Formula; Space group; Case; Functional; Remark; E_form [eV/atom]; experiment
Cs2AgCd; Cmcm, No. 63; -; r2SCAN meta-GGA; -; 0.03; -
Pt5Al7; Amm2, No. 38; -; DFT (PBEsol); -; -0.73; -
BaMg2Sb2; P-3m1, No. 164; -; r2SCAN meta-GGA; -; -0.97; -
Cd3ZnS3Te; Pm, No. 6; -; DFT-LDA; doubtful: it includes the strain energy of another functional's geometry; -0.61; -
ZnRh1.5Ga0.5O4; Fd-3m, No. 227; configurationally random alloy; r2SCAN meta-GGA; -; -1.37; -
ordered Mg0.75Hg0.25; Pm-3m, No. 221; -; r2SCAN meta-GGA; -; -0.15; Mg3Hg (phase not stated): formation enthalpy -84.5 kJ/mol (298 K, Knudsen effusion mass spectrometry)
Sc3Co2Ga9; Immm; -; r2SCAN meta-GGA; -; -0.48; -
Ca2Ru2Ga2C; C2/m, No. 12; -; r2SCAN meta-GGA; -; -0.43; -